First-principles data

DFT (r2SCAN) run on HgCd(SCN)4 [I-4] finished: average volume of mercury atoms by Bader partitioning = 23.0 Å3, average volume of cadmium atoms by Bader partitioning = 17.8 Å3, average volume of carbon atoms by Bader partitioning = 11.5 Å3, average volume of nitrogen atoms by Bader partitioning = 20.9 Å3, average volume of sulfur atoms by Bader partitioning = 28.8 Å3
DFT (r2SCAN) run on orthorhombic IrNiFe₂ [Cmmm, No. 65] finished: reflectivity at 450 nm = 63 %, reflectivity at 550 nm = 66 %, reflectivity at 633 nm = 64 %, reflectivity at 650 nm = 63 %